{"formula": "Gd8W7Mo5O48", "sg": "P1", "xc": "DFT (r2SCAN)", "unit cell volume [Å³]": 1561, "number of formula units Z": 1}
{"formula": "CuAu-ordered AlGaN2", "sg": "P-4m2", "xc": "PET-MAD-S 1.6 (machine-learned potential)", "unit cell volume (4 atoms) [Å³]": 43.62}
{"formula": "VHfI6", "sg": "P-31m", "xc": "r²SCAN+U", "unit cell volume (8 atoms) [Å³]": 329.0}
{"formula": "Ga4V", "sg": "Im-3m", "xc": "DFT (PBEsol)", "unit cell volume [Å³]": 188.9, "number of formula units Z": 2}
{"formula": "Ga2AlNAs2", "sg": "Cm", "xc": "vdW-DF-cx", "unit cell volume (Z = 2) [Å³]": 225.5, "volume per atom [Å³]": 18.79}
{"formula": "VRb2Cl3F", "sg": "Immm", "xc": "hybrid DFT (HSE06)", "remark": "not the ground state", "unit cell volume [Å³]": 360.0, "number of atoms in the cell": 14}
{"formula": "Zn6Cu4PdNi", "sg": "I4/mmm", "xc": "DFT (r2SCAN)", "unit cell volume [Å³]": 302.1, "number of atoms in the cell": 24}
{"formula": "BaSr2Ca2Mg", "sg": "I-4m2", "xc": "r²SCAN+SOC", "unit cell volume [Å³]": 1131, "number of atoms in the cell": 24}
{"formula": "α-PbO2", "xc": "optB88-vdW", "remark": "doubtful: it relaxed to a cell whose proportions differ from the given one's by over 8%", "unit cell volume [Å³]": 168.5, "number of formula units Z": 4, "volume per atom [Å³]": 14.04}
{"formula": "Pd4Se", "sg": "P-421c", "xc": "SevenNet-0 (machine-learned potential)", "unit cell volume [Å³]": 163.1, "number of formula units Z": 2}
{"formula": "CdSrGeSe4", "sg": "Ama2", "xc": "DFT (r2SCAN)", "unit cell volume [Å³]": 794.9, "number of atoms in the cell": 28, "volume per atom [Å³]": 28.39}
{"formula": "W2HfN3", "sg": "P-3m1", "xc": "AM05", "unit cell volume (Z = 1) [Å³]": 61.98, "volume per atom [Å³]": 10.33}
{"formula": "AuSc2Mg", "sg": "Fm-3m", "xc": "DFT (LDA)", "unit cell volume (Z = 4) [Å³]": 307.6, "volume per atom [Å³]": 19.23}
{"formula": "SnSmF7", "sg": "P21/c", "xc": "DFT (r2SCAN)", "unit cell volume [Å³]": 547.6, "number of formula units Z": 4, "volume per atom [Å³]": 15.21}
{"formula": "GaSr4KAs2Te3", "sg": "P21/c", "xc": "r²SCAN+rVV10", "unit cell volume (Z = 4) [Å³]": 1505}
{"formula": "Mo2W2Se7Te", "sg": "P3m1", "xc": "GFN1-xTB (tight binding)", "unit cell volume [Å³]": 230.1, "number of formula units Z": 1, "volume per atom [Å³]": 19.17}
{"formula": "Ga2Al2N3P", "sg": "Cmm2", "xc": "DFT (r2SCAN)", "unit cell volume (16 atoms) [Å³]": 207.4}
{"formula": "InCs3Br4", "sg": "I4/mmm", "xc": "DFT (r2SCAN)", "unit cell volume (Z = 2) [Å³]": 733.6}
{"formula": "NbTi3B4", "sg": "Cm", "xc": "hybrid DFT (HSE06)", "unit cell volume [Å³]": 170.5, "number of atoms in the cell": 16}
{"formula": "CrLi3O3F", "sg": "Pm-3m", "xc": "r²SCAN+U", "unit cell volume (Z = 1) [Å³]": 60.24}
{"formula": "TiTaSi2As2", "sg": "P4mm", "xc": "DFT (PBEsol)", "unit cell volume (6 atoms) [Å³]": 93.26}
{"formula": "AlPtRuNb", "sg": "I-4m2", "xc": "SevenNet-l3i5 (machine-learned potential)", "unit cell volume [Å³]": 123.4, "number of formula units Z": 2}
{"formula": "PtSb2S4", "sg": "P21/m", "xc": "r²SCAN+rVV10", "unit cell volume (Z = 2) [Å³]": 334.5}
{"formula": "PdMnAgF5", "sg": "Pm", "xc": "r²SCAN+U", "unit cell volume [Å³]": 117.3, "number of formula units Z": 1}